Computed values

When fluorite-type strontium fluoride is calculated with AM05, the volume of the unit cell is 194.9 Å³, the number of atoms in the cell is 12 and the volume per atom is 16.24 Å³.

When Si₃GeN₄O₂ [P1, no. 1] is calculated with PBEsol, the volume of the unit cell is 124.1 Å³ and the number of atoms in the cell is 10.

When SrAlSnH [P3m1] is calculated with SCAN, the volume of the unit cell (Z = 1) is 89.49 Å³.

When HfTi4S10 [C2/m] is calculated with r2SCAN+rVV10, the volume of the unit cell (30 atoms) is 598.4 Å³.

We ran r²SCAN on Zn₇Ni₅Ca [Imm2, no. 44] and found that its volume of the unit cell is 351.0 Å³, its number of formula units Z is 2 and its volume per atom is 13.50 Å³.

We ran SevenNet-l3i5 (machine-learned potential) on Cu₄Co₈Nb₃Hf [Pm-3m, no. 221] and found that its volume of the unit cell is 203.2 Å³, its number of formula units Z is 1 and its volume per atom is 12.70 Å³.

When Ta5TiGa2C2 [Amm2] is calculated with MACE-MPA-0 (machine-learned potential), the volume of the unit cell is 290.0 Å³ and the number of atoms in the cell is 20.

When Bi₄Se₃SI₄ [Pm, no. 6] is calculated with LDA, the volume of the unit cell (Z = 1) is 368.4 Å³ and the volume per atom is 30.70 Å³.

We ran r²SCAN on Au₃Ca₂As [Fmmm, no. 69] and found that its volume of the unit cell (Z = 8) is 1084 Å³ and its volume per atom is 22.58 Å³.

When MnCaSiO₅ [C2/c, no. 15] is calculated with r²SCAN, the volume of the unit cell (32 atoms) is 346.2 Å³.

We ran AM05 on A-type praseodymium(III) oxide and found that its volume of the unit cell is 78.05 Å³, its number of atoms in the cell is 5 and its volume per atom is 15.61 Å³.

We ran PBEsol on Ta2Ti3Mn [R-3m] and found that its volume of the unit cell (hexagonal axes, Z = 3) is 279.8 Å³ and its volume per atom is 15.55 Å³.

We ran PBE on Re₂SbO₆ [C2/c, no. 15] and found that its volume of the unit cell (Z = 4) is 447.1 Å³.

We ran PBEsol on Al₃Zn₆Sr₃SiGe₂ [C2, no. 5] and found that its volume of the unit cell is 584.0 Å³ and its number of atoms in the cell is 30.

We ran BLYP on Li₂GeSe₃ [Imm2, no. 44] and found that its volume of the unit cell is 306.2 Å³ and its number of formula units Z is 2.

When AlCoTa₄ [P4/mcc, no. 124] is calculated with MACE-MPA-0 (machine-learned potential), the volume of the unit cell is 200.2 Å³ and the number of formula units Z is 2.

When PbNiS₂O₈ [C2/m, no. 12] is calculated with r2SCAN+U, the volume of the unit cell is 312.7 Å³ and the number of atoms in the cell is 24.

We ran optB86b-vdW on WO3 [R3c] and found that its volume of the unit cell (hexagonal axes, 24 atoms) is 316.1 Å³.

When In₃CuIrTi₃ [P-6, no. 174] is calculated with PBEsol, the volume of the unit cell is 137.5 Å³ and the number of formula units Z is 1.

When ZrZn₂O₄ [Imma, no. 74] is calculated with vdW-DF, the volume of the unit cell (Z = 4) is 354.8 Å³.

We ran PBEsol on wurtzite gallium arsenide [P6₃mc, no. 186] and found that its volume of the unit cell (Z = 2) is 90.64 Å³ and its volume per atom is 22.66 Å³.

When CdCa₃O₄ [I4/mmm, no. 139] is calculated with r²SCAN, the volume of the unit cell is 216.8 Å³ and the number of formula units Z is 2.

We ran revTPSS on AlOCl [Pmmn] (remark: it relaxed far from the starting structure) and found that its volume of the unit cell is 109.1 Å³ and its number of formula units Z is 2.

We ran r²SCAN on lithium borohydride [Cmc2₁, no. 36] and found that its volume of the unit cell (24 atoms) is 211.4 Å³.

When CdZnK₆H₁₀ [I-42m, no. 121] is calculated with PBEsol, the volume of the unit cell is 630.6 Å³ and the number of formula units Z is 2.

We ran SevenNet-0 (machine-learned potential) on Zn₂Mg₂SSe₃ [P3m1, no. 156] and found that its volume of the unit cell is 195.2 Å³ and its number of formula units Z is 1.

We ran r²SCAN on L12 Ga₃Sc [Pm-3m, no. 221] and found that its volume of the unit cell (Z = 1) is 67.64 Å³ and its volume per atom is 16.91 Å³.

We ran SevenNet-0 (machine-learned potential) on NaLuO2 [I41/amd] and found that its volume of the unit cell (16 atoms) is 207.4 Å³ and its volume per atom is 12.96 Å³.

We ran PET-OMat-S (machine-learned potential) on Ta2NbVO10 [Pm] and found that its volume of the unit cell (14 atoms) is 172.7 Å³.

We ran PET-OMat-S (machine-learned potential) on chalcopyrite CuInS2 [I-42d] and found that its volume of the unit cell (Z = 4) is 347.6 Å³.

We ran r²SCAN on Al₂ZnSiN₄ [P2₁, no. 4] and found that its volume of the unit cell (Z = 4) is 330.9 Å³ and its volume per atom is 10.34 Å³.

We ran r²SCAN on TiV6Mo3 [P21/m] and found that its volume of the unit cell (20 atoms) is 286.2 Å³.